Computed values

We ran PBE0 on a Ge–Ge defect pair (Ge_Y–Ge_Y) in cubic Y2O3 (remark: some electrons of Ge_Y–Ge_Y(-4) may be the host's own; the host may rearrange around Ge_Y–Ge_Y(-4)) and found that its (4-/2-) CTL above the VBM is 5.60 eV.
When a neutral Se vacancy (next to 3 Bi) in a sheet of BiAsSe3 (45-atom cell, chemical potentials of the pure elements) is calculated with HSE06 (remark: doubtful: it includes the strain energy of another functional's geometry), the formation enthalpy is 1.17 eV.